When La5CSe4 (I4) is calculated with r2SCAN+rVV10, the shear modulus is 40.4 GPa, the Young's modulus is 103 GPa, the Poisson's ratio ν is 0.27, the density ρ is 6.33 g/cc, the inverse volume compressibility is 75.2 GPa and the elastic anisotropy (universal index) is 1.3.
We ran r²SCAN on trigonal RuTiBiO₆ (P312) and found that its shear modulus is 66.8 GPa, its Young's modulus is 174 GPa, its Poisson's ratio ν is 0.30, its density ρ is 6.63 g/cc, its inverse volume compressibility is 143 GPa and its elastic anisotropy (universal index) is 0.61.